{"formula": "Co₆Ta₆Si", "sg": "Cm", "xc": "r²SCAN", "cell volume (Z = 2) [Å³]": 352.6}
{"formula": "TiHf₂N₄", "sg": "Pnma", "xc": "r²SCAN", "cell volume (Z = 4) [Å³]": 314.7}
{"formula": "CdSnSb2", "sg": "I-42d", "xc": "PBEsol", "cell volume (Z = 4) [Å³]": 548.3}
{"formula": "Ir₃La", "sg": "R3̄m", "xc": "PBEsol", "cell volume (hexagonal axes) [Å³]": 653.3, "number of formula units Z": 9}
{"formula": "LiTi2S4", "sg": "P-3m1", "xc": "r²SCAN", "cell volume (Z = 2) [Å³]": 248.4, "volume per atom [Å³]": 17.74}
{"formula": "PdPtF6", "sg": "R-3", "xc": "r²SCAN", "cell volume (hexagonal axes) [Å³]": 314.2, "number of formula units Z": 3, "volume per atom [Å³]": 13.09}
{"formula": "Al₂MgCl₈", "sg": "C2/c", "xc": "r²SCAN+rVV10", "cell volume [Å³]": 1113, "number of formula units Z": 4, "volume per atom [Å³]": 25.30}
{"formula": "Rh₃Hf", "sg": "R3̄m", "xc": "PBEsol", "cell volume (hexagonal axes, 12 atoms) [Å³]": 177.2}